{"compound": "Pd3Pt3Ag2", "space_group": "C2/m", "method": "r²SCAN", "average net Bader charge per Pd atom [e]": 0.04, "average net Bader charge per Pt atom [e]": -0.19, "average net Bader charge per Ag atom [e]": 0.22}